First-principles data

PET-OMAD-S (machine-learned potential) predicts that CdHgSe₂ (R-3m, #166) has a volume of the unit cell (hexagonal axes) of 271.0 Å³ and a number of formula units Z of 3.

DFT-PBEsol gives LaAuTe₂ (Pnnm, #58) a volume of the unit cell (Z = 2) of 262.9 Å³.

DFT-r2SCAN gives BaMgZnGa (R3m, #160) a volume of the unit cell (hexagonal axes, Z = 3) of 334.2 Å³.

DFT-r2SCAN predicts that PtAu₂Zn₈ (C2/m, #12) has a volume of the unit cell of 346.9 Å³ and a number of formula units Z of 2.